WSeTe in P-3m1, sheet, 1 layer by rVV10 → cleavage energy 0.46 J/m2
Sc4SeTe5 in Cm, #8, two-dimensional (2D) nanosheet, layer number N = 1 by rev-vdW-DF2 → cleavage energy 0.34 J/m2
YCl (yttrium monochloride) in R-3m, #166, two-dimensional (2D) nanosheet, layer number N = 1 by PBE+D3(BJ) → cleavage energy 0.23 J/m2
rhombohedral tungsten disulphide, two-dimensional (2D) nanosheet, 3L by PET-MAD-S 1.6+D3(BJ) (machine-learned potential) → cleavage energy 0.55 J/m2
HfZrS6 in Pm, #6, two-dimensional (2D) nanosheet, layer number N = 1 by PBE+D3(BJ) → cleavage energy 0.40 J/m2
gamma-GaSe in R3m, sheet, 1 layer by r²SCAN+D3(BJ) → cleavage energy 0.26 J/m2
HfSSe in P3m1, #156, two-dimensional (2D) nanosheet, 2L by DFT (LDA) → cleavage energy 0.21 J/m2
Zr3TaTe8 in P2/m, #10, two-dimensional (2D) nanosheet, layer number N = 1 by PBE+D3(BJ) → cleavage energy 0.61 J/m2
2H-WSSe, two-dimensional (2D) nanosheet, 2L by vdW-DF-cx → cleavage energy 0.45 J/m2
BiSb3Se2Te4 in Cm, sheet, 2 layers by MACE-MPA-0+D3(BJ) (machine-learned potential) → cleavage energy 0.44 J/m2
CdPb3O4 in P4mm, sheet, 1 layer by rev-vdW-DF2 → cleavage energy 0.31 J/m2
α-gallium germanium telluride, two-dimensional (2D) nanosheet, layer number N = 1 by MACE-MPA-0+D3(BJ) (machine-learned potential) → cleavage energy 0.25 J/m2